Crystal, Symmetry, Functional, Result
In₃Ga₄P₄As₃, R3m, DFT (LDA), "cell volume V (hexagonal axes, 42 atoms) 974.7 Å³"
Hf4Zr4C3N5, Cm, PET-MAD-S 1.6 (machine-learned potential), unit cell volume (32 atoms) 391.8 Å³
TiIrAs, P6̄2m, hybrid DFT (HSE06), volume of the unit cell 135.0 Å³; number of formula units Z 3
sodium diselenide, R3m, hybrid DFT (HSE06), cell volume V (hexagonal axes) 311.6 Å³; number of atoms in the cell 12
tungsten, P6/mmm, hybrid DFT (HSE06), unit cell volume 48.65 Å³; number of atoms in the cell 3; volume per atom 16.22 Å³
K₂Ag₃Au₃S₄, P3̄m1, DFT (r2SCAN), volume of the conventional unit cell (12 atoms) 325.0 Å³
chalcopyrite copper gallium disulfide, I4̄2d, HSEsol, conventional cell volume 293.0 Å³; number of formula units Z 4; volume per atom 18.31 Å³
Mg2TlSn2As5, P-4, r2SCAN+rVV10, unit-cell volume (80 atoms) 2233 Å³
anatase-type SnO2, I41/amd, SevenNet-0+D3(BJ) (machine-learned potential), volume of the conventional unit cell 168.0 Å³; number of atoms in the cell 12; volume per atom 14.00 Å³
Cs₂KRbHg₂Te₂, P4₂22, hybrid DFT (HSE06), unit-cell volume 689.7 Å³; number of formula units Z 2
Ti3Ga, I4/mmm, DFT (r2SCAN), unit cell volume (Z = 2) 130.0 Å³
Sc₈AsP₅S₂, Immm, PET-OMAD-S (machine-learned potential), unit cell volume (Z = 2) 577.2 Å³